Computed values

At the MACE-MPA-0+D3(BJ) (machine-learned potential) level, Sr₂GaTaN₄ (P4mm) shows a volume of the unit cell of 120.2 Å³ and a number of formula units Z of 1.

At the r2SCAN level, Sc₃RhB₂ (Cm) shows a volume of the unit cell of 2150 Å³, a number of atoms in the cell of 144 and a volume per atom of 14.93 Å³.

According to PBE, Cu has a unit cell volume of 48.24 Å³, a number of atoms in the cell of 4 and a volume per atom of 12.06 Å³.

According to r²SCAN+U, VO₂ (P6̄2c) has a cell volume of 348.3 Å³, a number of atoms in the cell of 18 and a volume per atom of 19.35 Å³.

At the LDA level, ScZr₂Rh₂PtIn₃ (Amm2) shows a unit cell volume (Z = 2) of 327.1 Å³.

At the r2SCAN level, V2Mn5Co2Al3 (I4mm) shows a volume of the conventional unit cell of 312.0 Å³ and a number of atoms in the cell of 24.

According to PBEsol, Mg₂CdSnSe₄ (Pmmm) has a conventional cell volume of 180.8 Å³ and a number of atoms in the cell of 8.

At the PBEsol level, Ba₂SrMgS₄ (P2/m) shows a conventional cell volume of 213.5 Å³ and a number of atoms in the cell of 8.

According to r2SCAN, Li5SiSb4 (C2/m) has a unit cell volume (Z = 4) of 815.2 Å³.

According to PBEsol, W₃Ge₂Si₄ (C2/m) has a unit cell volume of 249.7 Å³ and a number of atoms in the cell of 18.

According to PBE, VGeO₄ (Cmmm) has a cell volume (Z = 2) of 119.9 Å³.

At the r2SCAN level, In₄AlAs₄Sb (R3m) shows a volume of the conventional unit cell (hexagonal axes) of 857.8 Å³ and a number of formula units Z of 3.

At the r²SCAN+D4 level, Cd2SbBr2 (P21/c) shows a unit-cell volume (Z = 4) of 636.8 Å³.

At the r2SCAN level, Al₄CO₄ (Cmc2₁) shows a conventional cell volume of 444.8 Å³ and a number of atoms in the cell of 36.

According to PET-OMAD-S+D3(BJ) (machine-learned potential), CdGeBr₆ (R3) has a volume of the unit cell (hexagonal axes, Z = 3) of 647.5 Å³.

At the MACE-MPA-0 (machine-learned potential) level, PbCaO₂ (P6̄m2) shows a cell volume of 64.72 Å³ and a number of atoms in the cell of 4.

According to PBE, TaNbN₂ (P6̄m2) has a unit-cell volume of 43.76 Å³ and a number of formula units Z of 1.

According to vdW-DF-cx, Li₂AlIrO₄ (P2/m) has a unit cell volume of 72.82 Å³ and a number of atoms in the cell of 8.

According to HSE06, YNi₂SiP (I4mm) has a unit cell volume (Z = 2) of 142.2 Å³.

At the r²SCAN+rVV10 level, ZnInSiAs₃ (Cm) shows a unit-cell volume of 280.7 Å³ and a number of atoms in the cell of 12.

According to MACE-MPA-0+D3(BJ) (machine-learned potential), α-quartz SiO2 (P3221) has a unit cell volume of 113.8 Å³ and a number of formula units Z of 3.

According to PBE, K₂BiSbO₆ (P4/mmm) has a unit cell volume (10 atoms) of 145.3 Å³.

At the PET-MAD-S 1.6+D3(BJ) (machine-learned potential) level, MgTiF₆ (Fm3̄m) shows a unit cell volume (32 atoms) of 451.6 Å³.

According to TPSS, Pb₃As₄ (P4̄3m) has a unit cell volume of 212.2 Å³ and a number of formula units Z of 1.